Computed values

With r2SCAN+rVV10, we obtain for 57.1SiO₂·33BaO·9.9B₂O₃ glass (remark: a learned potential made the glass) a specific heat capacity in the harmonic approximation at 100 K of 0.230 J/g·K, a specific heat capacity in the harmonic approximation at 150 K of 0.321 J/g·K, a specific heat capacity in the harmonic approximation at 200 K of 0.393 J/g·K, a specific heat capacity in the harmonic approximation at 250 K of 0.453 J/g·K, a specific heat capacity in the harmonic approximation at room temperature of 0.503 J/g·K and a specific heat capacity in the harmonic approximation at 400 K of 0.579 J/g·K.
Calculations on Fe₇₂Zr₁₃Co₆P₉ glass with r²SCAN (remark: a learned potential made the glass) yield a specific heat capacity in the harmonic approximation at 100 K of 0.235 J/g·K, a specific heat capacity in the harmonic approximation at 150 K of 0.314 J/g·K, a specific heat capacity in the harmonic approximation at 200 K of 0.355 J/g·K, a specific heat capacity in the harmonic approximation at 250 K of 0.378 J/g·K, a specific heat capacity in the harmonic approximation at room temperature of 0.391 J/g·K and a specific heat capacity in the harmonic approximation at 400 K of 0.405 J/g·K.